DFT results

r2SCAN+rVV10 gives LiGe₂Te₃ (space group C2/m) a total magnetic moment of 0.00 μB per formula unit.
DFT-r2SCAN gives Cu₃Li₂NaN₂ (space group C2) a total spin moment per formula unit of 0.00 μB.
DFT-PBE predicts that Na₂Cs₆Te (space group Fm3̄m) has a net magnetic moment of 0.00 μB/formula unit.
LAK gives NiWO4 (space group P2/c) (remark: in its own antiferromagnetic order) a total magnetization per formula unit of 0.00 Bohr magnetons.